First-principles data

We ran r2SCAN meta-GGA on tetragonal MnNiIr<sub>6</sub> in P4/mmm, #123 and found that its net magnetic moment per formula unit is 0.01 μB.

When monoclinic tellurium pentoxide in P2<sub>1</sub>, #4 is calculated with r²SCAN+rVV10, the total magnetic moment is 0.00 μB/formula unit.

We ran r2SCAN meta-GGA on tetragonal WIr<sub>5</sub>P in P4/mmm, #123 and found that its magnetic moment is 0.00 μB per formula unit.

We ran HSE06 hybrid DFT on monoclinic SrCa<sub>3</sub>Ti<sub>4</sub>O<sub>12</sub> in Pm, #6 and found that its net moment per formula unit is 0.00 μB.